Calculated properties

AMSET without the carriers' screening of phonons (r²SCAN's bands fitted to HSE06's, with spin-orbit coupling) gives tetragonal ordered CdTe0.25Se0.75 (space group I-42m, tetragonal) (temperature: 300, bands: hse06, carriers: electrons, doping: 19) an AMSET-predicted Seebeck coefficient α at 300 K for 10¹⁹ cm⁻³ electron doping of -78 μV/K, an n-type PF_max at 300 K calculated with AMSET of 2.8 μW/(cm K²), an n-type PF_max at 300 K (AMSET, best axis) of 2.8 μW/(cm K²), a thermoelectric power factor (PF) anisotropy ratio, best/worst axis, with electron doping optimised for the best axis (AMSET, T = 300 K) of 1.0 and a ZT at optimal n-type doping (T = 300 K, assumed κL) of 0.08.